Calculated properties

When Y₁₆Mg₃Ni₄Al (R3m, no. 160) is calculated with DFT (r2SCAN), the energy above hull (E_hull) is 0.0 meV per atom, the cohesive energy (E_coh) is 4.10 eV atom⁻¹, the electronic DOS g(EF) is 1.03 per eV per atom, the band-structure Sommerfeld coefficient γ_band is 58.3 mJ/(mol K²) and the mass density is 4.61 g/cc.